Calculated properties

Within r²SCAN, Ag2Se (Cmcm) is found to have a unit cell volume (12 atoms) of 230.9 Å³.
hexagonal LaZnSn (P$\bar{6}$m2, No. 187) was studied in r²SCAN, where its unit cell volume equals 237.3 Å³ and its number of formula units Z equals 3.
Within rev-vdW-DF2, 2H-WTe2 (P63/mmc) is found to have a unit cell volume (6 atoms) of 152.8 Å³.
Be2Zn3S5 (R3m) was studied in r²SCAN, where its unit cell volume (hexagonal axes) equals 525.8 Å³ and its number of formula units Z equals 3.
Within r²SCAN, orthorhombic CuMnSn$_{2}$Se$_{5}$ (Cmc2$_{1}$, No. 36) is found to have a unit cell volume of 843.5 Å³ and a number of formula units Z of 4.
Ge2SiC (P3m1) was studied in PBE, where its unit cell volume equals 68.03 Å³, its number of atoms in the cell equals 4 and its volume per atom equals 17.01 Å³.
Within r²SCAN, LaRh3B2 (P6/mmm) is found to have a unit cell volume of 81.78 Å³ and a number of atoms in the cell of 6.
D03-ordered Fe$_{3}$Al was studied in r²SCAN, where its unit cell volume equals 193.0 Å³, its number of atoms in the cell equals 16 and its volume per atom equals 12.06 Å³.
orthorhombic Ti$_{2}$N$_{2}$O (Cmc2$_{1}$, No. 36) was studied in PBEsol, where its unit cell volume (20 atoms) equals 325.8 Å³.
hexagonal WVN$_{2}$ (P$\bar{6}$m2, No. 187) was studied in PBE, where its unit cell volume (4 atoms) equals 38.37 Å³ and its volume per atom equals 9.593 Å³.
Within LDA, tetragonal Mo$_{2}$Si (I4/mcm, No. 140) is found to have a unit cell volume (12 atoms) of 167.7 Å³.
Within r²SCAN+rVV10, Lu4C2PI (P-6m2) is found to have a unit cell volume of 155.8 Å³, a number of atoms in the cell of 8 and a volume per atom of 19.48 Å³.
Within PBEsol, tetragonal NbMo$_{2}$O$_{6}$ (P4$_{2}$/mnm, No. 136) is found to have a unit cell volume (18 atoms) of 201.4 Å³.
Within PBEsol, rhombohedral Ga$_{2}$Al$_{3}$P$_{5}$ (R3m, No. 160) is found to have a unit cell volume (hexagonal axes, 30 atoms) of 609.8 Å³.
rhombohedral Na$_{2}$TaNbO$_{6}$ (R3, No. 146) was studied in r²SCAN, where its unit cell volume (hexagonal axes) equals 356.4 Å³ and its number of formula units Z equals 3.
Within SevenNet-0 (machine-learned potential), hexagonal CeNiAs (P6$_{3}$/mmc, No. 194) is found to have a unit cell volume of 116.1 Å³ and a number of formula units Z of 2.
rhombohedral BaLaNO (R3m, No. 160) was studied in PBEsol+D4, where its unit cell volume (hexagonal axes) equals 229.4 Å³, its number of atoms in the cell equals 12 and its volume per atom equals 19.11 Å³.
tetragonal CsTl$_{2}$NbSe$_{4}$ (I$\bar{4}$2m, No. 121) was studied in r²SCAN+rVV10, where its unit cell volume (Z = 2) equals 531.7 Å³.
Within r²SCAN+rVV10, Mo2S5 (P1) is found to have a unit cell volume (Z = 10) of 1376 Å³ and a volume per atom of 19.66 Å³.
Within MACE-MPA-0 (machine-learned potential), orthorhombic TiSiO$_{4}$ (Pmn2$_{1}$, No. 31) is found to have a unit cell volume of 111.8 Å³, a number of formula units Z of 2 and a volume per atom of 9.314 Å³.
CaZrO3 (I4/mcm) was studied in r²SCAN, where its unit cell volume equals 263.6 Å³, its number of atoms in the cell equals 20 and its volume per atom equals 13.18 Å³.
tetragonal MgPt$_{2}$In (I4/mmm, No. 139) was studied in optB88-vdW, where its unit cell volume (8 atoms) equals 136.3 Å³.
Within PET-MAD-S 1.6 (machine-learned potential), hexagonal In$_{3}$Sr (P6$_{3}$/mmc, No. 194) is found to have a unit cell volume (Z = 2) of 230.6 Å³.
Within WC, trigonal VMoC (P31m, No. 157) is found to have a unit cell volume (9 atoms) of 103.5 Å³.